First-principles data

## Lu3Y2P4 in R-3m
GGA-PBE results
unit cell volume (hexagonal axes, 54 atoms): 1257 Å³

## Pt2LaZn in P4/mmm
PET-OMAD-S (machine-learned potential) results
unit cell volume (4 atoms): 74.58 Å³

## MnNp2O6 in Immm
r²SCAN+U results
unit cell volume (Z = 2): 220.9 Å³

## CoGe (cobalt monogermanide) in F-43m
PET-OMat-S (machine-learned potential) results
unit cell volume (8 atoms): 146.0 Å³
volume per atom: 18.24 Å³

## Hf4AlC2Se in P-6m2
r2SCAN meta-GGA results
unit cell volume: 129.2 Å³
number of formula units Z: 1
volume per atom: 16.15 Å³

## Sr2Co2O5 in Ima2
vdW-DF2 results
unit cell volume: 505.1 Å³
number of formula units Z: 4

## Rb5Sr2As3 in I4/mmm
MACE-MPA-0 (machine-learned potential) results
unit cell volume: 789.3 Å³
number of atoms in the cell: 20

## CsCuCl3 (cesium copper trichloride) in P-1
r²SCAN+rVV10 results
unit cell volume (30 atoms): 1142 Å³

## hcp cadmium
GGA-PBE results
unit cell volume: 44.32 Å³
number of atoms in the cell: 2
volume per atom: 22.16 Å³

## rutile hafnium oxide in P4_2/mnm
WC results
unit cell volume (6 atoms): 74.47 Å³

## TaHf2NbGe4 in Pmmm
GGA-PBEsol results
unit cell volume: 138.1 Å³
number of atoms in the cell: 8

## ordered GeS1.5Se0.5 in R-3m
DFT-LDA results
unit cell volume (hexagonal axes): 695.6 Å³
number of atoms in the cell: 36
volume per atom: 19.32 Å³

## HfNb6Sn6 in P6/mmm
r2SCAN meta-GGA results
unit cell volume (Z = 1): 272.2 Å³

## ZrNiCu2As2 in P-3m1
r2SCAN meta-GGA results
unit cell volume: 87.42 Å³
number of formula units Z: 1
volume per atom: 14.57 Å³

## zinc-blende gallium nitride
GGA-PBE results
unit cell volume: 95.02 Å³
number of atoms in the cell: 8
volume per atom: 11.88 Å³

## In2Hf2O7 in C2/m
GGA-PBEsol results
unit cell volume (22 atoms): 328.9 Å³

## ordered GaSb0.8As0.2 in R3m
PET-OMat-S (machine-learned potential) results
unit cell volume (hexagonal axes, 30 atoms): 863.3 Å³

## NbRu4Al3 in I4_1/amd
r2SCAN meta-GGA results
unit cell volume: 445.4 Å³
number of atoms in the cell: 32

## LaAuAl3 in I4mm
MACE-MPA-0 (machine-learned potential) results
unit cell volume (Z = 2): 209.7 Å³

## Sr2TeO5 in C2/c
r2SCAN meta-GGA results
unit cell volume (32 atoms): 455.0 Å³

## Au3ZnGa3 in R3m
GGA-PBEsol results
unit cell volume (hexagonal axes): 370.9 Å³
number of atoms in the cell: 21
volume per atom: 17.66 Å³

## Cd4Zn2Se3STe2 in C2
GGA-PBEsol results
unit cell volume: 657.1 Å³
number of formula units Z: 2

## CaMg2NSb in P4/mmm
DFT-LDA results
unit cell volume: 88.26 Å³
number of formula units Z: 1

## half-Heusler ScPdSb
PET-OMat-S (machine-learned potential) results
unit cell volume: 259.7 Å³
number of formula units Z: 4